| Compound | Symmetry | Theory | Remark | Result |
|---|---|---|---|---|
| triclinic Ba2CuZr3F20 (barium copper zirconium fluoride) | P1 | r2SCAN | the magnetic order is undecided | highest magnetic moment on any atom 1.22 Bohr magnetons; magnetic polarization J 0.09 T; energy of the lowest non-ferromagnetic order relative to the ferromagnetic state 0.0 meV per magnetic atom |
| tetragonal intermetallic SrLaMo | P4/nmm | r2SCAN | the magnetic order is undecided | highest magnetic moment on any atom 0.24 Bohr magnetons; magnetic polarization J 0.01 T; absolute DOS spin polarization at EF 6 %; energy of the lowest non-ferromagnetic order relative to the ferromagnetic state 0.0 meV per magnetic atom |
| monoclinic BeLiN8Sc5V2 | P2/m | r2SCAN | - | highest magnetic moment on any atom 1.43 Bohr magnetons; magnetic polarization J 0.00 T; energy of the lowest non-ferromagnetic order relative to the ferromagnetic state -101 meV per magnetic atom |
| tetragonal intermetallic MnFe2Co3 | P4/mmm | r2SCAN | - | highest magnetic moment on any atom 3.34 Bohr magnetons; magnetic polarization J 2.36 T; absolute DOS spin polarization at EF 78 %; energy of the lowest non-ferromagnetic order relative to the ferromagnetic state 183 meV per magnetic atom |
| CdI2-type cobalt dioxide | - | r2SCAN+U+rVV10 | the magnetic order is undecided | highest magnetic moment on any atom 1.04 Bohr magnetons; magnetic polarization J 0.00 T |
| zinc-blende manganese selenide | F-43m | r2SCAN | - | highest magnetic moment on any atom 4.25 Bohr magnetons; magnetic polarization J 0.00 T; energy of the lowest non-ferromagnetic order relative to the ferromagnetic state -137 meV per magnetic atom |
| monoclinic intermetallic Mn4Co5Ga | C2/m | r2SCAN | - | highest magnetic moment on any atom 2.98 Bohr magnetons; magnetic polarization J 1.64 T; absolute DOS spin polarization at EF 68 %; energy of the lowest non-ferromagnetic order relative to the ferromagnetic state 27 meV per magnetic atom |
| NbMoO4 | Cmmm | r2SCAN | - | highest magnetic moment on any atom 1.44 Bohr magnetons; magnetic polarization J 0.00 T; absolute DOS spin polarization at EF 0.00 %; energy of the lowest non-ferromagnetic order relative to the ferromagnetic state -85 meV per magnetic atom |
| monoclinic NiTi2NbN5 (nickel titanium niobium nitride) | C2/m | r2SCAN | - | highest magnetic moment on any atom 1.19 Bohr magnetons; magnetic polarization J 0.00 T; absolute DOS spin polarization at EF 0.00 %; energy of the lowest non-ferromagnetic order relative to the ferromagnetic state -78 meV per magnetic atom |
| tetragonal HfTa4Fe6Sb5 (hafnium tantalum iron antimonide) | I-4 | r2SCAN | - | highest magnetic moment on any atom 1.29 Bohr magnetons; magnetic polarization J 0.04 T; energy of the lowest non-ferromagnetic order relative to the ferromagnetic state 2 meV per magnetic atom |
| tetragonal CuMgO4Si | P42/m | r2SCAN+U | - | highest magnetic moment on any atom 0.70 Bohr magnetons; magnetic polarization J 0.13 T; energy of the lowest non-ferromagnetic order relative to the ferromagnetic state 1.4 meV per magnetic atom |
| tetragonal HfFe3Ag2As4 (hafnium iron silver arsenide) | P4mm | r2SCAN+rVV10 | the magnetic order is undecided | highest magnetic moment on any atom 2.98 Bohr magnetons; magnetic polarization J 0.58 T; absolute DOS spin polarization at EF 23 % |
| hexagonal MoAl4C3 (molybdenum aluminum carbide) | P63/mmc | r2SCAN | the magnetic order is undecided | highest magnetic moment on any atom 0.25 Bohr magnetons; magnetic polarization J 0.07 T; absolute DOS spin polarization at EF 65 %; energy of the lowest non-ferromagnetic order relative to the ferromagnetic state 0.0 meV per magnetic atom |
| triclinic Ca2HLiMn2O15Si5 | P-1 | r2SCAN+U | - | highest magnetic moment on any atom 4.24 Bohr magnetons; magnetic polarization J 0.00 T; energy of the lowest non-ferromagnetic order relative to the ferromagnetic state -1 meV per magnetic atom |
| monoclinic SrMn3O4 (strontium manganese oxide) | P21 | r2SCAN+U | - | highest magnetic moment on any atom 4.05 Bohr magnetons; magnetic polarization J 0.00 T; energy of the lowest non-ferromagnetic order relative to the ferromagnetic state -118 meV per magnetic atom |
| MnPtAl | P63/mmc | r2SCAN | - | highest magnetic moment on any atom 3.96 Bohr magnetons; magnetic polarization J 1.05 T; absolute DOS spin polarization at EF 1 %; energy of the lowest non-ferromagnetic order relative to the ferromagnetic state 5 meV per magnetic atom |